When a nanosheet of BiSbTe<sub>3</sub> [Pmn2<sub>1</sub>, no. 31] (thickness 1 layer) is calculated with r²SCAN+D3(BJ), the energy of cleavage is 0.31 J m⁻².

We ran r2SCAN on HfTaAl<sub>6</sub> [P4/mmm, no. 123] and found that its N_5d(E<sub>F</sub>) of Hf in states/(eV·Hf atom) is 0.50, its N_5d(E<sub>F</sub>) of Ta in states/(eV·Ta atom) is 0.54 and its N_3p(E<sub>F</sub>) of Al in states/(eV·Al atom) is 0.074.

When SrMnO(BO<sub>3</sub>) [Pnma, no. 62] is calculated with r²SCAN+U, the electric field gradient (EFG) V<sub>zz</sub> at strontium nuclei is 7.83 ×10²¹ V/m², the strontium electric field gradient (EFG) asymmetry parameter is 0.43, the unsigned quadrupole coupling constant (QCC) of Sr is 57.8 MHz, the maximum strontium nuclear quadrupole resonance (NQR) frequency is 9.48 MHz, the electric field gradient (EFG) V<sub>zz</sub> at manganese nuclei is -4.30 ×10²¹ V/m² and the manganese electric field gradient (EFG) asymmetry parameter is 0.69.

When BaI<sub>2</sub>·2H<sub>2</sub>O [C2/c, no. 15] is calculated with HSE06, the ε<sub>∞</sub> is 3.36, the n is 1.83, the birefringence δ is 0.030, the electronic zero-frequency reflectivity R(0) is 0.086 and the electronic dipole polarizability is 17.8 Å³ per formula unit.

When holes in Ba2Ca2Bi2Se [I4/mmm] is calculated with HSE06 with spin–orbit coupling, the thermoelectric power at 600 K and a carrier density of 1e+18 cm⁻³ is 432 uV/K, the thermoelectric power at 600 K and a carrier density of 1e+19 cm⁻³ is 311 uV/K, the thermoelectric power at 600 K and a carrier density of 1e+20 cm⁻³ is 132 uV/K and the thermoelectric power at 600 K and a carrier density of 1e+21 cm⁻³ is 25 uV/K.

When electrons in BiGeTe3 [P-31m] is calculated with HSE06 with spin–orbit coupling, the peak thermoelectric power factor per relaxation time at room temperature is 3.8 ×10¹⁰ W/(m K² s), the peak thermoelectric power factor per relaxation time at 600 K is 14 ×10¹⁰ W/(m K² s) and the peak thermoelectric power factor per relaxation time at 900 K is 26 ×10¹⁰ W/(m K² s).

When Fm-3m Ag(110) on I4/mmm La2BiO2(101) is calculated with r²SCAN+rVV10, the ideal work of separation is 1.18 J m⁻², the shortest nearest-neighbor distance across the interface is 2.52 angstrom and the ΔΦ (film relative to the substrate) is 0.826 eV.

We ran r²SCAN+rVV10 on tetragonal TiAl<sub>3</sub>(112) deposited on hexagonal GaN(11-20) and found that its shortest nearest-neighbor distance across the interface is 1.94 angstrom and its interface dipole potential is -0.123 eV.

When the (1 1 0) face of ZrW<sub>2</sub>MoN<sub>2</sub> [P4mm, no. 99] (4.3 Å thick layer) is calculated with rev-vdW-DF2, the workfunction is 4.14 eV.

When RbLiCu<sub>2</sub>(SO<sub>4</sub>)<sub>2</sub>(OH)·H<sub>2</sub>O [Cm, no. 8] is calculated with r²SCAN+U, the opposite-spin valence band edge below the VBM is 1.42 eV and the absolute difference between majority- and minority-spin CBM energies is 2.54 eV.

We ran r2SCAN on LaNiPO [P4/nmm, no. 129] and found that its average Bader charge of La is 2.00 e, its average Bader charge of Ni is 0.10 e, its average Bader charge of P is -0.76 e and its average Bader charge of O is -1.34 e.

When (NH<sub>4</sub>)<sub>2</sub>Co[B<sub>6</sub>O<sub>7</sub>(OH)<sub>6</sub>]<sub>2</sub>·4H<sub>2</sub>O [P-1, no. 2] is calculated with HSE06, the max abs(m) in Co atomic spheres is 2.65 Bohr magnetons.